Calculations on Li2N (space group Fm-3m) with r²SCAN yield a cell volume of 111.8 Å³ and a number of formula units Z of 4. With r²SCAN, we obtain for monoclinic Ti₃TaC₃Sb₂ (space group P2₁/m, monoclinic) a cell volume of 273.4 Å³ and a number of formula units Z of 2. Calculations on trigonal RbKZrBr₆ (space group P3̄1c, trigonal) with r2SCAN+rVV10 yield a cell volume of 685.1 Å³, a number of atoms in the cell of 18 and a volume per atom of 38.06 Å³. Calculations on Ce2BiO2 (space group I4/mmm) with GGA-PBEsol yield a cell volume (Z = 2) of 202.2 Å³. Calculations on orthorhombic Rb₂RuO₄ (space group Pnma, orthorhombic) with r²SCAN yield a cell volume (28 atoms) of 556.1 Å³ and a volume per atom of 19.86 Å³. Calculations on tetragonal Ni₂RuCuAl₂ (space group P4̄m2, tetragonal) with GGA-PBE yield a cell volume of 91.51 Å³ and a number of atoms in the cell of 6. Calculations on tetragonal Rb₂ZnCl₂F₂ (space group I4/mmm, tetragonal) with r²SCAN yield a cell volume (Z = 2) of 302.8 Å³. Calculations on tetragonal Mo₂Si (space group I4/mcm, tetragonal) with r2SCAN-L yield a cell volume of 174.4 Å³ and a number of formula units Z of 4. With PET-OMat-S (machine-learned potential), we obtain for cubic Ni₃RuAl₄ (space group Im3̄m, cubic) a cell volume of 199.1 Å³ and a number of formula units Z of 2. Calculations on trigonal In₂S₃ (space group P3₁12, trigonal) with r²SCAN yield a cell volume of 695.7 Å³ and a number of atoms in the cell of 30. Calculations on Heusler FeCo2Ge (space group Fm-3m) with CHGNet 0.3.0 (machine-learned potential) yield a cell volume of 188.0 Å³, a number of formula units Z of 4 and a volume per atom of 11.75 Å³. Calculations on cubic Ca₂ScCuO₆ (space group Fm3̄m, cubic) with GGA-PBEsol yield a cell volume (40 atoms) of 453.9 Å³.